Computed values

YSi2TaO8 (I-4m2) was studied in PET-OMAD-S (machine-learned potential), where its frequency of the lowest Γ-point optical mode (negative values denote imaginary frequencies) equals 121.3 cm⁻¹, its average κ_L at 300 K equals 13.05 W/m-K, its phonon thermal conductivity κ_ph in the plane normal to c at 300 K equals 11.40 W/m-K, its lattice thermal conductivity in the c direction at 300 K equals 16.33 W/m-K and its mean phonon thermal conductivity κ_ph at 300 K, excluding phonon-isotope scattering equals 13.06 W/m-K.

Hg2Mg3S4Se (R3m, rhombohedral) was studied in SevenNet-0 (machine-learned potential), where its frequency of the lowest Γ-point optical mode (negative values denote imaginary frequencies) equals 19.91 cm⁻¹.

Within DFT-r2SCAN, Cu10CoNi (I4/mmm) (on the lattice of Ir10CoNi) (remark: doubtful: the result may have an error that comes from the set-up or the analysis) is found to have a frequency of the lowest Γ-point optical mode (negative values denote imaginary frequencies) of -212.6 cm⁻¹.

Cs2MgGeTe4 (I-42m, tetragonal) was studied in DFT-r2SCAN, where its frequency of the lowest Γ-point optical mode (negative values denote imaginary frequencies) equals 40.10 cm⁻¹.

Within MACE-MPA-0 (machine-learned potential), PtCu3Al4 (P4/mmm, tetragonal) is found to have a frequency of the lowest Γ-point optical mode (negative values denote imaginary frequencies) of 70.30 cm⁻¹.

Pb2GaNbO6 (I4/m, tetragonal) was studied in MACE-MPA-0+D3(BJ) (machine-learned potential), where its frequency of the lowest Γ-point optical mode (negative values denote imaginary frequencies) equals -46.90 cm⁻¹.

Within DFT-PBEsol, Sc5SbP4 (Immm) (on the lattice of Y5SbP4) is found to have a frequency of the lowest Γ-point optical mode (negative values denote imaginary frequencies) of 63.62 cm⁻¹.

Within DFT-r2SCAN, Zn4O3S (I-42m) (at 12 GPa) is found to have a frequency of the lowest Γ-point optical mode (negative values denote imaginary frequencies) of 103.7 cm⁻¹, an orientationally averaged electronic relative permittivity ε_r,∞ of 4.807 and a long-wavelength refractive index n_∞ averaged over polarisation directions of 2.192.

alpha-KrF2 (I4/mmm, tetragonal) was studied in r²SCAN+D3(BJ), where its frequency of the lowest Γ-point optical mode (negative values denote imaginary frequencies) equals 133.8 cm⁻¹.

delta-AuSn (P6_3/mmc, hexagonal) was studied in vdW-DF3-opt1, where its frequency of the lowest Γ-point optical mode (negative values denote imaginary frequencies) equals 52.70 cm⁻¹.

Within optB86b-vdW, rocksalt CdSe ((001) biaxial strain, ε_∥ = +2%, ε_⊥ = 0) is found to have a frequency of the lowest Γ-point optical mode (negative values denote imaginary frequencies) of 67.49 cm⁻¹.

LaTeBr (P4/nmm, tetragonal) (at the lattice parameters of LaTeCl) was studied in DFT-PBEsol, where its frequency of the lowest Γ-point optical mode (negative values denote imaginary frequencies) equals 62.32 cm⁻¹.

Hf3TaCN3 (Pmmm) was studied in DFT-HSE06, where its frequency of the lowest Γ-point optical mode (negative values denote imaginary frequencies) equals 84.22 cm⁻¹.

Mg4ZnTe5 (I-4m2, tetragonal) was studied in PET-OMat-S (machine-learned potential), where its frequency of the lowest Γ-point optical mode (negative values denote imaginary frequencies) equals 34.70 cm⁻¹, its average κ_L at 300 K equals 8.396 W/m-K, its phonon thermal conductivity κ_ph in the plane normal to c at 300 K equals 9.330 W/m-K and its mean phonon thermal conductivity κ_ph at 300 K, excluding phonon-isotope scattering equals 8.642 W/m-K.

Within DFT-r2SCAN, chalcopyrite CuGaTe2 (I-42d) is found to have a frequency of the lowest Γ-point optical mode (negative values denote imaginary frequencies) of 59.70 cm⁻¹.

Within DFT-r2SCAN, In4AlPAs4 (Imm2, orthorhombic) ([100] axis strained by +3%, remaining dimensions unchanged) is found to have a frequency of the lowest Γ-point optical mode (negative values denote imaginary frequencies) of 47.80 cm⁻¹.

YLuTa2O8 (C2) was studied in r²SCAN+D3(BJ), where its frequency of the lowest Γ-point optical mode (negative values denote imaginary frequencies) equals 109.6 cm⁻¹, its orientationally averaged electronic relative permittivity ε_r,∞ equals 4.360 and its long-wavelength refractive index n_∞ averaged over polarisation directions equals 2.088.

chalcopyrite ZnSnN2 (I-42d, tetragonal) (under 2.5 GPa) was studied in DFT-HSE06, where its frequency of the lowest Γ-point optical mode (negative values denote imaginary frequencies) equals 147.0 cm⁻¹.

Ag3VTe4 (P-43m, cubic) (under biaxial strain of -2% in the (110) plane) was studied in DFT-HSE06, where its frequency of the lowest Γ-point optical mode (negative values denote imaginary frequencies) equals 32.06 cm⁻¹.

Au2BrI (P-42_1m, tetragonal) (under 2 GPa) was studied in r²SCAN+D3(BJ), where its frequency of the lowest Γ-point optical mode (negative values denote imaginary frequencies) equals 24.35 cm⁻¹.

Within DFT-r2SCAN, LiBaSrO6I (R3, rhombohedral) (remark: doubtful) is found to have a frequency of the lowest Γ-point optical mode (negative values denote imaginary frequencies) of 49.07 cm⁻¹, an orientationally averaged electronic relative permittivity ε_r,∞ of 3.454 and a long-wavelength refractive index n_∞ averaged over polarisation directions of 1.859.

Within DFT-PBEsol, Hf5Pt3 (P-4m2) is found to have a frequency of the lowest Γ-point optical mode (negative values denote imaginary frequencies) of 66.54 cm⁻¹.

MgLaNi2Sb2 (P-3m1) was studied in DFT-HSE06, where its frequency of the lowest Γ-point optical mode (negative values denote imaginary frequencies) equals 78.23 cm⁻¹.

Within MACE-MPA-0 (machine-learned potential), Mg3ScAg4 (P4/mmm, tetragonal) is found to have a frequency of the lowest Γ-point optical mode (negative values denote imaginary frequencies) of 52.96 cm⁻¹.

Within DFT-r2SCAN, Cu3AsS4 (P-43m, cubic) ([110] axis strained by +2%, remaining dimensions unchanged) is found to have a frequency of the lowest Γ-point optical mode (negative values denote imaginary frequencies) of 78.06 cm⁻¹.

Fr5CuO2Te (P4/mmm, tetragonal) (under biaxial strain of -1% in the (110) plane) was studied in DFT-PBEsol, where its frequency of the lowest Γ-point optical mode (negative values denote imaginary frequencies) equals 23.94 cm⁻¹.

TiTaWMo (Pm, monoclinic) was studied in PET-OMat-S (machine-learned potential), where its frequency of the lowest Γ-point optical mode (negative values denote imaginary frequencies) equals 117.0 cm⁻¹.

ZnPd2Cu (Fm-3m, cubic) (under biaxial strain of +1.6% in the (110) plane) was studied in CHGNet 0.3.0 (machine-learned potential), where its frequency of the lowest Γ-point optical mode (negative values denote imaginary frequencies) equals 94.76 cm⁻¹.

Within WC, ZrCu2Ge (Fm-3m) is found to have a frequency of the lowest Γ-point optical mode (negative values denote imaginary frequencies) of 151.3 cm⁻¹.

Within HISS+SOC, L12 TaRh3 (Pm-3m, cubic) ([001] axis strained by +2.4%, remaining dimensions unchanged) is found to have a frequency of the lowest Γ-point optical mode (negative values denote imaginary frequencies) of 114.2 cm⁻¹.

Ba2HgO2Br2 (C2/m) (+1.2% uniaxial strain along [001]) was studied in DFT-r2SCAN, where its frequency of the lowest Γ-point optical mode (negative values denote imaginary frequencies) equals 60.85 cm⁻¹, its orientationally averaged electronic relative permittivity ε_r,∞ equals 3.609 and its long-wavelength refractive index n_∞ averaged over polarisation directions equals 1.900.

Al3B2As5 (R3m, rhombohedral) (under biaxial strain of +2.4% in the (10-10) plane) was studied in PET-OMat-S (machine-learned potential), where its frequency of the lowest Γ-point optical mode (negative values denote imaginary frequencies) equals 55.49 cm⁻¹.